First-principles data

According to r2SCAN+rVV10, Ba₂Sc₂Sb₂As (space group I4/mmm, No. 139) has a volume of 32.0 Å³ per atom.
At the DFT (r2SCAN) level, intermetallic ZrNi₈ (space group I4/mmm, No. 139) shows a volume of 11.6 Å³ per atom.
According to PET-OMat-S (machine-learned potential), intermetallic Co₄Cu₅Ni (space group P2/m, No. 10) has a volume of 11.4 Å³ per atom.
According to DFT (r2SCAN), LaCuP₂ (lanthanum copper phosphide) (space group Fmm2, No. 42) has a volume of 19.2 Å³ per atom.